{"formula": "Sn₂Se₃ (tin selenide)", "sg": "#164", "xc": "r2SCAN+rVV10", "stiffness coefficient c11 [GPa]": 79.1, "stiffness coefficient c12 [GPa]": 28.1, "stiffness coefficient c13 [GPa]": 23.3, "stiffness coefficient c33 [GPa]": 45.9, "stiffness coefficient c44 [GPa]": 12.3, "stiffness coefficient c14 [GPa]": 2.2}
{"formula": "MgNi₂O₄ (magnesium nickel oxide)", "sg": "#88", "xc": "r2SCAN+U", "stiffness coefficient c11 [GPa]": 273, "stiffness coefficient c12 [GPa]": 94.8, "stiffness coefficient c13 [GPa]": 158, "stiffness coefficient c33 [GPa]": 234, "stiffness coefficient c44 [GPa]": 101, "stiffness coefficient c66 [GPa]": 38.5}